Compound & Symmetry & Method & Result \\
\hline
Na2PtP2 & P2_1/c & r2SCAN+rVV10 & cell volume (10 atoms) 175.4 Å³; volume per atom 17.54 Å³ \\
NbPdS3 & Pm & r2SCAN+rVV10 & unit cell volume 1502 Å³; number of formula units Z 16 \\
ScAlB3 & Cmcm & r2SCAN meta-GGA & unit-cell volume 198.0 Å³; number of formula units Z 4 \\
YLuAu6 & Pmm2 & PET-OMat-S (machine-learned potential) & cell volume V (8 atoms) 158.0 Å³ \\
TiPt3 & I4/mmm & EAM (force field) & volume of the unit cell (Z = 2) 123.9 Å³ \\
Bi7O5F11 & C2 & SevenNet-l3i5 (machine-learned potential) & cell volume 710.0 Å³; number of atoms in the cell 46 \\
Hf2CuSi4 & Cmcm & r2SCAN+rVV10 & cell volume 431.8 Å³; number of formula units Z 4 \\
KTl2UBr6 & R3 & r2SCAN+U & unit-cell volume (hexagonal axes) 1205 Å³; number of formula units Z 3 \\
Rb4MoS4 & P-43m & MACE-MPA-0 (machine-learned potential) & volume of the conventional unit cell 320.4 Å³; number of atoms in the cell 9 \\
AgCu4NiIn2 & Pm & r2SCAN meta-GGA & unit cell volume 115.1 Å³; number of formula units Z 1; volume per atom 14.39 Å³ \\
V2ReS3Se3 & Cm & rVV10 & unit cell volume 346.5 Å³; number of atoms in the cell 18 \\
BaMnF4 & Cmc21 & r2SCAN+U & unit cell volume (Z = 4) 382.6 Å³; volume per atom 15.94 Å³ \\
BaCu5In & I-4m2 & r2SCAN meta-GGA & unit cell volume (14 atoms) 241.4 Å³ \\
SrTl2 & P63/mmc & r2SCAN+rVV10 & volume of the unit cell 183.9 Å³; number of formula units Z 2 \\
Nb5Ge2B & I4/mcm & r2SCAN meta-GGA & unit-cell volume (32 atoms) 497.3 Å³; volume per atom 15.54 Å³ \\
HfNbP2 & P6_3mc & DFT (PBEsol) & volume of the unit cell 133.5 Å³; number of atoms in the cell 8 \\